Task: estimate the r2SCAN+rVV10 result for Ac<sub>2</sub>SnTe<sub>4</sub>Se<sub>3</sub> [Ama2].
Answer: mean atomic volume 30.8 A^3/atom